Calculated properties

| Formula | Symmetry | Method | Remark | Result |
|---|---|---|---|---|
| TiCuB | #63 | r2SCAN+D3(BJ) | - | conventional cell volume (12 atoms) 127.1 Å³ |
| TaNb2Ru9 | P-3m1 | PBEsol | - | conventional cell volume 171.4 Å³; number of atoms in the cell 12 |
| HfZrSi2O8 | #38 | PET-OMat-S+D3(BJ) (machine-learned potential) | - | conventional cell volume 267.1 Å³; number of formula units Z 2 |
| RbAuI3 | C2/m | r²SCAN | - | conventional cell volume 843.0 Å³; number of atoms in the cell 20 |
| pyrochroite H2MnO2 | - | LDA+U | not the ground state | conventional cell volume 40.49 Å³; number of formula units Z 1 |
| Cd3Zn2Te5 | #8 | PBEsol | - | conventional cell volume 629.9 Å³; number of formula units Z 2; volume per atom 31.50 Å³ |
| CsRb5BaBi4Zr4O18 | #156 | r²SCAN | - | conventional cell volume 593.0 Å³; number of atoms in the cell 33; volume per atom 17.97 Å³ |
| Al(SeO3)F | #143 | r²SCAN | - | conventional cell volume 94.02 Å³; number of formula units Z 1; volume per atom 15.67 Å³ |
| KY2Au4 | I4/mmm | r²SCAN | - | conventional cell volume 342.6 Å³; number of atoms in the cell 14; volume per atom 24.47 Å³ |
| MoNi4 | #87 | rMS-RPBEl | - | conventional cell volume (Z = 2) 113.6 Å³ |
| Ti2Ag5Au | #65 | r²SCAN | - | conventional cell volume (16 atoms) 272.3 Å³ |
| Hf2Si3C5 | #119 | BEEF-vdW | - | conventional cell volume (Z = 2) 251.6 Å³ |
| Ta3Bi13H4 | #51 | r²SCAN | - | conventional cell volume 1047 Å³; number of formula units Z 2 |
| Ba4Zn2SbAsBi2 | #8 | r²SCAN | - | conventional cell volume 743.6 Å³; number of atoms in the cell 20 |
| A15 Mo3Ga | - | HSEsol | - | conventional cell volume 116.5 Å³; number of atoms in the cell 8; volume per atom 14.56 Å³ |
| CaSnTeO6 | #149 | PET-MAD-S 1.6 (machine-learned potential) | - | conventional cell volume (9 atoms) 121.6 Å³ |
| Ba3Ge4As6 | C2/m | r2SCANh | - | conventional cell volume (26 atoms) 782.9 Å³ |
| BaAl2HfO6 | #155 | MACE-MPA-0 (machine-learned potential) | - | conventional cell volume (hexagonal axes) 337.5 Å³; number of formula units Z 3 |
| ZrMn2P2 | I4/mmm | PBEsol | - | conventional cell volume 128.9 Å³; number of formula units Z 2; volume per atom 12.89 Å³ |
| BaHgO2 | #194 | PET-OMAD-S (machine-learned potential) | - | conventional cell volume 187.8 Å³; number of atoms in the cell 8 |
| Sr3BaS4 | #123 | MACE-MPA-0+D3(BJ) (machine-learned potential) | - | conventional cell volume 227.8 Å³; number of formula units Z 1 |
| ZrTiAs2Se2 | #44 | PBEsol | - | conventional cell volume 223.9 Å³; number of atoms in the cell 12 |
| InGa3N4 | Amm2 | SevenNet-0 (machine-learned potential) | - | conventional cell volume 204.3 Å³; number of atoms in the cell 16 |
| Co3Si | #63 | PET-OMat-S (machine-learned potential) | - | conventional cell volume (16 atoms) 171.4 Å³ |